With DFT (LDA), we obtain for ordered Ga<sub>0.25</sub>In<sub>0.75</sub>As<sub>0.5</sub>P<sub>0.25</sub>Sb<sub>0.25</sub> in Cm a bulk modulus of 60 GPa.
Calculations on CdGa4As4S in R3m with DFT (r2SCAN) yield a bulk modulus of 70 GPa.
Calculations on Bi1 Pb1 Tl1 in Imm2 with DFT (r2SCAN) yield a bulk modulus of 30 GPa.
With DFT (r2SCAN), we obtain for Ge2 La6 Rh1 S14 in P1 a bulk modulus of 63 GPa.
Calculations on Al1 Mg1 Nb1 Ru1 in F-43m with DFT (PBEsol) yield a bulk modulus of 164 GPa.
Calculations on C5 Nb1 Ti5 in C2/m with DFT (r2SCAN) yield a bulk modulus of 235 GPa.
Calculations on Be12 W1 in I4/mmm with DFT (r2SCAN) yield a bulk modulus of 149 GPa.
With DFT (r2SCAN), we obtain for Te3 Tl2 in C2/c a bulk modulus of 22 GPa.
Calculations on La4O5Te in I-4 with DFT (r2SCAN) yield a bulk modulus of 102 GPa.
Calculations on Pt3In2Si in Cmcm with DFT (r2SCAN) yield a bulk modulus of 154 GPa.
With PET-OMAD-S (machine-learned potential), we obtain for Cu1 Ga1 Pd4 in C2/m a bulk modulus of 174 GPa.
Calculations on B1 Nb4 Se5 in C2/m with DFT (r2SCAN) yield a bulk modulus of 74 GPa.
Calculations on Cu4 Ge4 Sc2 Y1 in Immm with DFT (r2SCAN) yield a bulk modulus of 115 GPa.
With DFT (r2SCAN), we obtain for C1 Mn2 Sc1 Si2 Y1 in Cm a bulk modulus of 105 GPa.
Calculations on Cd2 S1 Se1 Te4 Zn4 in Cm with PET-OMat-S (machine-learned potential) yield a bulk modulus of 43 GPa.
Calculations on Al1 Fe1 N2 in Pna2<sub>1</sub> with DFT (r2SCAN) yield a bulk modulus of 194 GPa.
With DFT (r2SCAN), we obtain for ordered Ba<sub>1.5</sub>Ca<sub>1.5</sub>Ag<sub>2</sub> in Amm2 a bulk modulus of 24 GPa.
With PET-OMAD-S (machine-learned potential), we obtain for Ag2 As1 S3 in Imm2 a bulk modulus of 57 GPa.
Calculations on NaPO3 in P-1 with DFT (r2SCAN) yield a bulk modulus of 49 GPa.
With HSE03, we obtain for Be2SnGeP2As2 in C2 a bulk modulus of 78 GPa.
With DFT (r2SCAN), we obtain for Pd1 Rh1 Ta2 in I4/mmm a bulk modulus of 240 GPa.
Calculations on Pd1 Rh4 Sb3 Sr2 in P-4m2 with DFT (r2SCAN) yield a bulk modulus of 109 GPa.
With r2SCAN+D4, we obtain for AlSi3Te6 in P312 a bulk modulus of 28 GPa.
With DFT (r2SCAN), we obtain for Al3 Ge2 Y3 Zn1 in P-62m a bulk modulus of 86 GPa.
Calculations on Ba1 Mg6 Si2 in P4/mmm with DFT (r2SCAN) yield a bulk modulus of 46 GPa.
With r2SCAN+rVV10, we obtain for Ag1 Nd1 S2 in R-3m a bulk modulus of 70 GPa.
Calculations on Mo1 Nd2 O6 in I4<sub>1</sub>/acd with DFT (r2SCAN) yield a bulk modulus of 114 GPa.
Calculations on Cs2CuAuBr6 in I4/mmm with PET-OMAD-S+D3(BJ) (machine-learned potential) yield a bulk modulus of 22 GPa.
Calculations on S3 V2 in P-1 with DFT (r2SCAN) yield a bulk modulus of 73 GPa.
Calculations on Al1 Mn1 Ti2 in P4/mmm with DFT (r2SCAN) yield a bulk modulus of 153 GPa.
Calculations on Au1 In1 Ti6 in Pm-3 with DFT (r2SCAN) yield a bulk modulus of 125 GPa.
Calculations on ordered CoSn<sub>0.5</sub>Ge<sub>0.5</sub> in P2<sub>1</sub>/c with DFT (r2SCAN) yield a bulk modulus of 145 GPa.